First-principles data

[our DFT code (r2SCAN)] CdTe, doped with 10^17.2 cm⁻³ P, grown at 1000 °C with anion share 0.25 and 10^0 bar of hydrogen (remark: in holes, at the solubility limit): log10 doping limit (cm⁻³) = 19.86
[VASP (PBEsol)] crystal of GaSe grown at anion share 1 and a temperature of 650 °C, with cadmium doping of 10^17 per cm³ (remark: in holes, at the solubility limit): log10 doping limit (cm⁻³) = 17.45